Calculated properties

r2SCAN with HSE06 band edges predicts that the point defect Va_Mg in monoclinic Mg6Se5S (space group C2/m) (Wyckoff position 8j (0.24, 0.34, 0.75), chemical potential limit giving the lowest defect formation energy) has an E_form at the VBM (q = +2) of 0.97 eV, an E_form at the VBM (q = 0) of 2.09 eV, an E_form at the VBM (q = -1) of 2.36 eV and an E_form at the VBM (q = -2) of 3.01 eV.
r2SCAN with HSE06 band edges gives the point defect N_O in monoclinic Ca4Nb2O9 (calcium niobium oxide) (space group P2_1/c) (site multiplicity 4, Wyckoff letter e, coordinates 0.48 0.21 0.22) (remark: further charges may be stable) a no. of unpaired electrons for defect charge +3 of 0.00, a no. of unpaired electrons for defect charge +2 of 1, a no. of unpaired electrons for defect charge +1 of 0.00 and a no. of unpaired electrons for defect charge -1 of 0.00.
r2SCAN+rVV10 predicts that C10H16Cl2Si2 (space group P21/c) has an E_hull of 70 meV/atom, a cohesive energy of the solid of 4.49 eV atom⁻¹ and a mass per unit volume of 1.33 g/cm³.
PET-OMat-S (machine-learned potential) predicts that trigonal ZnHgSSe (space group P3m1) has a softest optical mode frequency at q = 0 (negative if unstable) of 36.97 1/cm.
r2SCAN+rVV10 gives monoclinic Ag4Cr5V3Se16 (silver chromium vanadium selenide) (space group P2/m) a magnetic moment per atom of 0.64 μ_B/atom.
r²SCAN gives ZrTiO4 (space group I41md) a bulk modulus divided by modulus of rigidity of 2.22, a vl of 8.58 km/s, a transverse sound velocity of 4.55 km/s, a vm of 5.09 km/s, a θ_Debye of 669 K and a minimum lattice thermal conductivity of 1.9 W/(m K).
G0W0+BSE predicts that rhombohedral RbNCO (space group R3m) (using the KNCO cell parameters) has a binding energy of the lowest zero-momentum exciton of 2.295 eV, an optical gap (lowest bright exciton) of 5.786 eV and a BSE refractive index at 589 nm of 1.500.
PET-OMAD-S (machine-learned potential) predicts that orthorhombic Ti2BAs (space group Cmcm) has a ΔHf of -0.80 eV atom⁻¹.
r²SCAN gives vanadium on indium arsenide (001) an interface energy per unit area of -0.124 J/m².
r2SCAN+rVV10 predicts that monoclinic Ca3P (calcium phosphide) (space group P2_1/m) has a ΔHf of -0.76 eV atom⁻¹.
HSE06 + spin-orbit coupling gives tetragonal AgCuHgSnTe4 (space group I-4) a 300 K intrinsic carrier concentration of 2.1e+17 cm^-3, a 600 K intrinsic carrier concentration of 2.8e+18 cm^-3 and a 900 K intrinsic carrier concentration of 1e+19 cm^-3.
r²SCAN gives orthorhombic intermetallic La2Ni2ZnGa3 (space group Cmmm) a g(EF) of 0.68 per eV per atom.